Simulation summary

Formula; Symmetry; Case; Method; Heat-carrier mean free path (median) [nm]; v_median of heat-carrying phonons [km s⁻¹]; Median relaxation time of heat-carrying phonons [ps]
AgCd2AlSe4; I-42m; for T = 300 K; r2SCAN+rVV10; 83; 1.7; 42
CuScZrS4; Imma; for T = 600 K; r2SCAN; 51; 2.9; 13
BaCoTeO6; C2; at 600 K; r2SCAN+U; 11; 2.7; 4.8
AgZnGaTe3; Cm; at 300 K; r2SCAN+rVV10; 72; 1.7; 32
Tb3FeAlS7; P6_3; for T = 300 K; r2SCAN; 11; 2.3; 4.0
Rb4SiTe4; P42/nmc; at 300 K; r2SCAN+rVV10; 12; 1.2; 8.2
marcasite-type NiSe2; Pnnm; for T = 600 K; r2SCAN; 12; 2.3; 5.6
Ag2SnSiTe4; Fmm2; for T = 300 K; r2SCAN+rVV10; 5.7; 1.1; 5.2